Simulation summary

At the r2SCAN+U level, O3VYb (P-1) shows a log-log slope of magnetic moment versus volume of 0.22 and a bulk modulus B of 197 GPa.